crystal & symmetry & case & theory & remark & lowest-energy charge state throughout the bandgap [e] \\
\hline
CuAu-I ordered InGaAs2 & P-4m2 & Be on Ga's site next to Te on As's site, an ordered alloy & HSE & shallow levels aren't counted & 0 \\